DFT results

compound	space group	functional	remark	result
hexagonal RbYbS2	P6_3/mmc	PBEsol	-	unit cell volume 203.2 Å³; number of formula units Z 2; volume per atom 25.41 Å³
Cu2In2SeS3	C2	r2SCAN	-	volume of the unit cell 351.5 Å³; number of atoms in the cell 16
monoclinic Y6CoNiTe2	Pm	HSE06	-	unit cell volume 259.7 Å³; number of formula units Z 1
triclinic Mn3Ti5O12	P1	r2SCAN+U	-	conventional cell volume 216.0 Å³; number of atoms in the cell 20
trigonal Y2AlN3	P-3m1	MACE-MPA-0 (machine-learned potential)	-	unit cell volume (Z = 1) 75.83 Å³; volume per atom 12.64 Å³
orthorhombic La3TaS7	Cmcm	r2SCAN	-	unit cell volume 1071 Å³; number of formula units Z 4; volume per atom 24.35 Å³
rhombohedral BiTiF6	R-3	PET-OMat-S (machine-learned potential)	doubtful: it relaxed to a cell whose proportions differ from the given one's by over 8%	cell volume (hexagonal axes, 24 atoms) 435.8 Å³
tetragonal MgCdPb2O4	P4mm	rev-vdW-DF2	-	volume of the unit cell 131.6 Å³; number of formula units Z 1
tetragonal iridium oxide (IrO2)	P4_2/mnm	PET-OMAD-S (machine-learned potential)	-	unit cell volume 63.15 Å³; number of formula units Z 2
tetragonal Zn2SnGeAs4	I-4	r2SCAN	-	unit cell volume 382.4 Å³; number of atoms in the cell 16
cubic MnAuSb	F-43m	LAK	-	volume of the unit cell (Z = 4) 279.5 Å³
rhombohedral Mg2Ni3P	R-3m	PBE	-	unit cell volume (hexagonal axes, Z = 3) 234.0 Å³